DFT results

evGW0@r2SCAN gives InGa7Te3Se5 in P3m1 a calculated minimum direct energy gap of 1.452 eV. rVV10 gives Bi2MnTe4 in R-3m (remark: without LO-TO splitting) a highest-frequency Γ mode without LO–TO splitting of 140 1/cm. r²SCAN gives Ti4SnC2Te in P-6m2 a shear elastic modulus of 94.0 GPa, a modulus of elasticity in tension of 231 GPa, a Poisson's ratio σ of 0.23, a calculated density of 6.37 g/cm3, a bulk modulus (K) of 143 GPa and a universal elastic anisotropy index of 0.03. r2SCAN+rVV10 gives Sr4GeI4 in C2/m a distance to the convex hull of 0.0 meV atom⁻¹, a cohesive energy (E_coh) of 3.54 eV per atom, a calculated density of 4.28 g/cm3 and a formation energy with SOC of -1.562 eV per atom.